GAM run on IrSe2 (P42/mnm) finished: conventional cell volume = 130.3 Å³, number of formula units Z = 2
DFT (r2SCAN) run on In2GaAs2Sc3N8 (Pm, monoclinic) finished: cell volume = 231.7 Å³, number of formula units Z = 1, volume per atom = 14.48 Å³
DFT (LDA) run on thortveitite-type Sc2Ge2O7 finished: unit cell volume = 264.7 Å³, number of formula units Z = 2, volume per atom = 12.03 Å³
DFT (r2SCAN) run on Ba3Ca3InBi2 (P-62m) finished: unit cell volume = 351.4 Å³, number of atoms in the cell = 9, volume per atom = 39.04 Å³